[hybrid DFT (HSE06)] InGa3N4 (Pmn21): unit cell volume = 196.5 Å³, number of formula units Z = 2
[DFT (PBE)] PbSnO3 (P4mm): unit cell volume (5 atoms) = 71.38 Å³
[r²SCAN+rVV10] TaNb2Mn (Immm): unit cell volume (Z = 2) = 127.9 Å³, volume per atom = 15.98 Å³
[DFT (r2SCAN)] Y2CuHfO6 (P21/c): unit cell volume (Z = 2) = 241.2 Å³
[MACE-MPA-0 (machine-learned potential)] Na2LaInTe4 (P2/m): unit cell volume (8 atoms) = 265.6 Å³
[rigid-ion Morse (force field)] Ca2SnO4 (Pbam): unit cell volume = 184.3 Å³, number of formula units Z = 2
[r²SCAN+U+rVV10] HfV2O7 (Pa-3): unit cell volume (40 atoms) = 692.4 Å³
[r²SCAN+rVV10] Sn4SbTeSe2 (P2/m): unit cell volume = 225.0 Å³, number of atoms in the cell = 8
[hybrid DFT (HSE06)] Y3GaTe2 (Immm): unit cell volume = 337.9 Å³, number of formula units Z = 2
[r²SCAN+rVV10] La3SbS6 (Cmc21): unit cell volume = 1084 Å³, number of atoms in the cell = 40
[DFT (r2SCAN)] AgNbO3 (R-3): unit cell volume (hexagonal axes) = 405.0 Å³, number of atoms in the cell = 30
[DFT (PBE)] Co2NiSi6 (Immm): unit cell volume = 232.8 Å³, number of atoms in the cell = 18, volume per atom = 12.93 Å³